Calculated properties

According to vdW-DF3-opt1, hexagonal Ga4Ag6Ca in P-6m2, no. 187 has an enthalpy of formation of -0.15 eV/atom.
At the r²SCAN level, Sr2Pd4Sn3 in Cmce shows an enthalpy of formation of -0.71 eV/atom.
At the GGA-PBEsol level, NiPd3Cu2 in Cmmm shows an enthalpy of formation of -0.04 eV/atom.
At the r²SCAN level, tetragonal SnHf4Ge in P4/mcc, no. 124 shows an enthalpy of formation of -0.52 eV/atom.
At the r2SCAN+rVV10 level, orthorhombic YTe5 in Cmcm, no. 63 shows an enthalpy of formation of -0.62 eV/atom.
At the AM05 level, tetragonal AuMgBa2 in P4/mmm, no. 123 shows an enthalpy of formation of -0.32 eV/atom.
At the r²SCAN level, rhombohedral UFr2Te3O12 in R-3m, no. 166 shows an enthalpy of formation of -1.77 eV/atom.
At the r2SCAN+rVV10 level, rhombohedral TmRbS2 in R-3m, no. 166 shows an enthalpy of formation of -2.18 eV/atom.
At the r²SCAN level, monoclinic Pd4Sr4Si3 in C2/c, no. 15 shows an enthalpy of formation of -0.74 eV/atom.
At the BEEF-vdW level, tetragonal Fe3MnHf4 in P4/mmm, no. 123 (remark: doubtful: it includes the strain energy of another functional's geometry) shows an enthalpy of formation of -0.28 eV/atom.
At the r2SCAN+U level, NiTi3Sb2(PO4)6 in R3 shows an enthalpy of formation of -2.47 eV/atom.
At the r²SCAN level, Li3Bi2NpSe6 in C2/m shows an enthalpy of formation of -1.13 eV/atom.
According to r²SCAN, calcium ferrite-type CaAl2O4 has an enthalpy of formation of -3.31 eV/atom. Experiment gives CaAl2O4 (P21/c) a formation enthalpy of -2323 kJ/mol, or -3.4394 eV/atom (298 K).
At the rev-vdW-DF2 level, V5Te2 in I4/mmm shows an enthalpy of formation of -0.11 eV/atom.
According to r2SCAN+rVV10, triclinic C4H5N3O5 in P-1, no. 2 has an enthalpy of formation of -0.51 eV/atom.
At the r²SCAN level, hexagonal Zn3ScP3 in P6_3/mmc, no. 194 shows an enthalpy of formation of -0.67 eV/atom.
At the r²SCAN level, CeBeH5 in Imm2 shows an enthalpy of formation of -0.40 eV/atom.
At the mBEEF level, monoclinic Ca8Te3SeH8 in C2/m, no. 12 (remark: doubtful: it includes the strain energy of another functional's geometry) shows an enthalpy of formation of -1.10 eV/atom.
At the optB88-vdW level, sillenite TiBi12O20 shows an enthalpy of formation of -1.56 eV/atom.
According to r2SCAN+rVV10, orthorhombic SnHfSe3 in Pnma, no. 62 has an enthalpy of formation of -1.12 eV/atom.
At the r²SCAN level, orthorhombic Cu6La5 in Cmmm, no. 65 shows an enthalpy of formation of -0.15 eV/atom.
At the r²SCAN level, orthorhombic V4Y3GdO16 in C222, no. 21 shows an enthalpy of formation of -3.28 eV/atom.
According to HSE, tetragonal SnLaAl in P4/nmm, no. 129 (remark: doubtful: it includes the strain energy of another functional's geometry) has an enthalpy of formation of -0.51 eV/atom.
At the r²SCAN level, hexagonal SnAgY3S7 in P6_3, no. 173 shows an enthalpy of formation of -1.61 eV/atom.